At the r²SCAN level, tetragonal Ca2Ir4GeSi3 (P-4m2, no. 115) shows an Im ε_inter at ħω = 3 eV of 10 and an Im ε_inter at ħω = 5 eV of 6.2.
According to r²SCAN+U, Mg2FeO4 (Fd-3m) has an Im ε_inter at ħω = 3 eV of 0.53 and an Im ε_inter at ħω = 5 eV of 1.4.
According to r²SCAN, orthorhombic PdIn5 (Pmma, no. 51) has an Im ε_inter at ħω = 0.5 eV of 87, an Im ε_inter at ħω = 0.75 eV of 101, an Im ε_inter at ħω = 1 eV of 95, an Im ε_inter at ħω = 1.25 eV of 76, an Im ε_inter at ħω = 1.5 eV of 51 and an Im ε_inter at ħω = 2 eV of 25.
According to r²SCAN, hexagonal Sc2PtAl3 (P63/mmc, no. 194) has an Im ε_inter at ħω = 0.5 eV of 55, an Im ε_inter at ħω = 0.75 eV of 47, an Im ε_inter at ħω = 1 eV of 28, an Im ε_inter at ħω = 1.25 eV of 24, an Im ε_inter at ħω = 1.5 eV of 25 and an Im ε_inter at ħω = 2 eV of 20.